When YSc2Pt intermetallic (Immm) is calculated with r²SCAN, the plasma frequency ω_p is 4.24 eV, the root mean square (RMS) electron velocity on the Fermi surface is 3.82 ×10⁵ m/s, the interconnect figure of merit ρλ is 11.6 ×10⁻¹⁶ Ω m², the lowest free-carrier plasma energy is 3.86 eV, the maximum Drude plasma frequency is 4.87 eV and the figure of merit ρλ along the optimal transport axis is 10.9 ×10⁻¹⁶ Ω m².
We ran r2SCAN with HSE06 band edges on Be_B in RbZn4(BO3)3 (P2/c) (crystallographic site 2f, (x, y, z) = (0.5, 0.65, 0.25)) (remark: further charges may be stable) and found that its (0/-) level relative to the valence band maximum is 1.18 eV and its (0/-) level's depth below the conduction band minimum is 3.59 eV.
When the Li_i–Ca_Ga complex in monoclinic gallium sesquioxide is calculated with r²SCAN, the (+/0) level relative to the valence band maximum is -0.07 eV.
We ran HSE on TiPtZnIn intermetallic (F-43m) and found that its calculated band gap E_g is 0.00 eV.
When Pu2H2TeSe (P-3m1) is calculated with r²SCAN, the bandgap calculated with spin–orbit coupling (SOC) is 0.00 eV.
When Na3NpO4(OH)2 (Fdd2) is calculated with r2SCAN shifted to the HSE06 gap, the index of refraction along a at a wavelength of 589 nm is 1.74, the n_b(589 nm) is 1.80 and the n_c(589 nm) is 1.86.
We ran r2SCAN+rVV10 shifted to the HSE06 gap on Na2Ru(OH)6 (P-3) and found that its calculated blueshift of the absorption onset from the bandgap is 0.11 eV, its threshold energy for direct absorption of 10 per micrometer is 3.73 eV, its direct contribution to the absorption coefficient at 589 nm is 0.00 per μm and its ideal solar cell efficiency for a 0.5 μm thick absorber with direct absorption only is 4.5 %.
We ran TM on Zn2SiO4 (I-42m) and found that its electron band mass is 0.34 m_e.
When the (110) surface of LuYPt6 (Fm-3m) is calculated with r²SCAN, the specific surface energy is 1.95 J/m2.
We ran r²SCAN on LaYSi (lanthanum yttrium silicide) (P4/nmm) and found that its dip position in the reflection spectrum is 440 nm and its reflectivity at the dip is 43 %.
When LaCuOS(102) with a NiB(110) overlayer is calculated with r2SCAN+rVV10, the closest atomic contact across the interface is 1.90 Å and the interface dipole barrier is 0.805 eV.
When He_i in Mn2FeGe3 (manganese iron germanide) (Cmmm) is calculated with r²SCAN, the He binding energy (one added atom) is -0.96 eV, the V(host + one He atom) − V(host) is 2.1 Å3 and the change in total magnetic moment of the cell on adding one He atom is 0.26 Bohr magnetons.
We ran r2SCAN+U on NiGaCrO4 (P4122) and found that its valence-band separation E_v1 − E_v2 within the VBM spin channel is 0.00 eV.
We ran HSE on K3Sr2NpO6 (potassium strontium neptunium oxide) (C2/m) and found that its calculated band gap E_g is 3.11 eV.
We ran r2SCAN+U on MgAl2TiO6 (R3) and found that its mean linear CTE at 300 K (r2SCAN+U, full QHA) is 7.1 ×10⁻⁶ K⁻¹, its degree of cancellation of the positive thermal expansivity contribution by negative-γ phonon modes at T = 300 K (Hubbard-corrected r2SCAN) is 0.00 % and its lattice heat conductivity per unit linear thermal expansivity λ_lat/α (r2SCAN+U, 300 K) is 2.12 MW/m.
When LaYIn2Se4 (P2/m) is calculated with HSE, the calculated band gap E_g is 1.12 eV.
When the Ga_Mg–Al_Mg complex in B1 magnesium monoxide is calculated with r²SCAN, the pairing energy (> 0 is attractive) for (Al_Mg–Ga_Mg)^{••} from Al_Mg^{•} + Ga_Mg^{•} is -0.41 eV and the pairing energy (> 0 is attractive) for (Al_Mg–Ga_Mg)^{×} from Al_Mg^{•} + Ga_Mg′ is 0.38 eV.
When Pt2IrSe6 (platinum iridium selenide) (C2/m) is calculated with r2SCAN+rVV10, the mean net atomic charge of Pt from Bader analysis is 0.16 e, the mean net atomic charge of Ir from Bader analysis is 0.26 e and the mean net atomic charge of Se from Bader analysis is -0.10 e.
We ran r2SCAN+rVV10 on La6BiAs2P3 (C2/m) and found that its 11 component of the elastic stiffness tensor in Voigt notation is 155 GPa, its 12 component of the elastic stiffness tensor in Voigt notation is 27.1 GPa, its 13 component of the elastic stiffness tensor in Voigt notation is 29.8 GPa, its 22 component of the elastic stiffness tensor in Voigt notation is 123 GPa, its 23 component of the elastic stiffness tensor in Voigt notation is 60.8 GPa and its 33 component of the elastic stiffness tensor in Voigt notation is 121 GPa.
We ran r2SCAN+rVV10 on Pm-3m HoMg(110) on Pnma CaZrO3(010) (remark: this method failed a lab check: work of separation) and found that its work of separation is 1.72 J/m2.
We ran r2SCAN+U on spiroffite-type Co2Te3O8 (300 K) and found that its κ_lat is 2.6 W/(m·K), its lattice thermal conductivity κ_l in the absence of isotopic disorder is 2.6 W/(m·K), its polycrystalline lattice thermal conductivity (100 nm grain size) is 2.0 W/(m·K), its phonon thermal diffusivity is 1.2 mm²/s, its volumetric specific heat at constant volume is 2.21 MJ/(m³ K) and its specific-heat-weighted anharmonic phonon linewidth in percent of frequency is 2.8.
We ran r²SCAN on Co2VGa (Fm-3m) and found that its √⟨u²⟩ per Cartesian component for Co at 298 K is 0.065 Å, its √⟨u²⟩ per Cartesian component for V at 298 K is 0.059 Å and its √⟨u²⟩ per Cartesian component for Ga at 298 K is 0.064 Å.
We ran r²SCAN on the (100) surface plane of Cu3V2O9(O2) (C2/m) (terminated by O over 2 O and O, from the bulk band edges) and found that its surface ionization potential (IP) is 7.62 eV.
When Y2Sc (I4/mmm) is calculated with r²SCAN, the unscreened free-electron (Drude) plasma energy is 2.69 eV, the minimum unscreened ħω_p over polarizations is 1.57 eV, the lowest bulk plasmon energy is 12.46 eV, the plasmonic figure of merit −ε′/ε″ at 633 nm is 0.03, the opaque-surface solar absorptance α_sol is 48 % and the light transmittance τ_v of a 10 nm layer is 32 %.
When I4/mmm MoSi2(101) on C2/m Hf2Te(100) is calculated with r2SCAN+rVV10, the work of separation is 2.23 J/m2, the closest atomic contact across the interface is 2.62 Å and the ΔΦ (MoSi2 relative to Hf2Te) is 1.03 eV.
When TaNb14Sn intermetallic (P4/mmm) is calculated with r²SCAN, the interband ε_2 averaged over 800–2500 nm is 54.
We ran r²SCAN on the (112) surface plane of Ti5N2 (titanium nitride) (C2/c) and found that its work function φ is 4.07 eV.
When SrAg2PbCl6 (strontium silver lead chloride) (R-3) is calculated with r2SCAN+rVV10, the calculated smallest direct gap including spin–orbit coupling (SOC) is 3.19 eV.
We ran HSE on Al on Zn's site next to N on O's site in InGaZnO4 (P2/m) (an ordered alloy) and found that its (+/0) level relative to the valence band maximum is 1.33 eV and its (+/0) level's depth below the conduction band minimum is 1.65 eV.
We ran r²SCAN on Ba2MgTaO6 (barium magnesium tantalum oxide) (Fm-3m) and found that its unscreened free-electron (Drude) plasma energy is 1.80 eV, its lowest bulk plasmon energy is 1.24 eV, its above-plasmon transparency window width is 3.94 eV, its opaque-surface solar absorptance α_sol is 82 %, its light transmittance τ_v of a 10 nm layer is 97 % and its interband ε_2 averaged over 800–2500 nm is 1.9.
We ran r2SCAN+rVV10 on KCaInSe3 (Cmcm) and found that its average Bader volume per K atom is 22.6 Å3, its average Bader volume per Ca atom is 13.9 Å3, its average Bader volume per In atom is 19.9 Å3 and its average Bader volume per Se atom is 40.5 Å3.
When K2Li3Br5 (C2/m) is calculated with SevenNet-l3i5+D3(BJ) (machine-learned potential), the volume is 26.1 A^3/atom.